Computed values

Formula & Symmetry & Theory & Remark & Result \\
\hline
Ga$_4$FeN$_5$ & C2 & r²SCAN+rVV10 & - & cell volume (Z = 4) 452.0 Å³ \\
HfSTe & P3m1 & PBE+D3(BJ) & - & cell volume 75.38 Å³; number of formula units Z 1; volume per atom 25.13 Å³ \\
Mg4NbS3O2 & Cm & SG4 & - & cell volume (20 atoms) 284.4 Å³ \\
LaOsI & R-3m & r²SCAN+rVV10 & - & cell volume (hexagonal axes) 571.0 Å³; number of atoms in the cell 18 \\
hexagonal tungsten mononitride & P$\bar{6}$m2 & DFT (r2SCAN) & - & cell volume (2 atoms) 20.37 Å³ \\
VCrO$_3$ & R$\bar{3}$ & DFT-PBE & - & cell volume (hexagonal axes) 297.6 Å³; number of formula units Z 6 \\
Rh$_4$Er$_5$Ge$_{10}$ & P4/mbm & DFT (r2SCAN) & - & cell volume (Z = 2) 709.1 Å³ \\
CoCrV$_2$ & P4/mmm & PET-OMat-S (machine-learned potential) & - & cell volume 48.50 Å³; number of atoms in the cell 4 \\
TeSe & Cmcm & DFT-PBEsol & - & cell volume 209.7 Å³; number of atoms in the cell 8 \\
Cd$_3$PdIr$_2$ & Cmmm & hybrid DFT (HSE06) & - & cell volume 199.0 Å³; number of formula units Z 2 \\
Ca$_7$MnZr$_8$B$_{16}$O$_{48}$ & R$\bar{3}$ & DFT (r2SCAN) & - & cell volume (hexagonal axes, 240 atoms) 2693 Å³; volume per atom 11.22 Å³ \\
GaCuTiSc & P4mm & LAK & - & cell volume (Z = 1) 67.97 Å³ \\
Ta2Ni2Au & P4/mbm & DFT-PBEsol & - & cell volume 144.9 Å³; number of atoms in the cell 10 \\
Mn$_4$ZnS$_5$ & P3m1 & r²SCAN+rVV10 & - & cell volume (Z = 1) 207.0 Å³ \\
MoNbN$_2$ & P$\bar{3}$m1 & PET-OMAD-S (machine-learned potential) & - & cell volume 81.50 Å³; number of formula units Z 2; volume per atom 10.19 Å³ \\
CdHgSSe & R3m & Stillinger-Weber (force field) & - & cell volume (hexagonal axes) 317.2 Å³; number of formula units Z 3 \\
AlPt$_2$Si & P2$_1$/m & DFT (r2SCAN) & - & cell volume 122.8 Å³; number of formula units Z 2 \\
Mg2TiCd & P4/mmm & MACE-MPA-0 (machine-learned potential) & not the ground state & cell volume 79.91 Å³; number of formula units Z 1 \\
Pt$_2$Ru$_2$TiHf$_3$Sb$_4$ & C2 & hybrid DFT (HSE06) & - & cell volume 488.7 Å³; number of atoms in the cell 24 \\
TlLa$_2$MgN & P4/mmm & PET-OMat-S (machine-learned potential) & - & cell volume 120.8 Å³; number of formula units Z 1; volume per atom 24.15 Å³ \\
SnGeO$_4$ & I4$_1$md & TPSS & - & cell volume 265.9 Å³; number of formula units Z 4; volume per atom 11.08 Å³ \\
orthorhombic perovskite lanthanum gallium oxide & - & DFT-PBEsol & - & cell volume (20 atoms) 234.8 Å³ \\
Zr2As & P4/nmm & MACE-MPA-0 (machine-learned potential) & - & cell volume (Z = 2) 115.6 Å³ \\
MAB phase AlMo$_2$B$_2$ & - & DFT-PBEsol & - & cell volume (Z = 2) 109.4 Å³; volume per atom 10.94 Å³ \\
CrGa & Fd-3m & r²SCAN+rVV10 & - & cell volume (Z = 8) 227.7 Å³ \\
Al & I4/mmm & DFT (LDA) & - & cell volume 31.31 Å³; number of atoms in the cell 2; volume per atom 15.66 Å³ \\
Zr2Al3C4 & P63/mmc & DFT (r2SCAN) & - & cell volume 215.8 Å³; number of formula units Z 2 \\
Pt$_3$SSe$_5$ & P3m1 & PBE+D3(BJ) & - & cell volume (Z = 1) 173.7 Å³ \\
orthorhombic Bi2Se3 & Pnma & optB88-vdW & - & cell volume (Z = 4) 582.2 Å³ \\
YZn2Ge & P4/mmm & AM05 & - & cell volume 72.22 Å³; number of atoms in the cell 4 \\
LaNaGe$_2$O$_6$ & I$\bar{4}$2m & DFT-PBEsol & - & cell volume (20 atoms) 213.1 Å³; volume per atom 10.66 Å³ \\
YGa24Al7N32 & P1 & r²SCANh & - & cell volume (64 atoms) 720.0 Å³; volume per atom 11.25 Å³ \\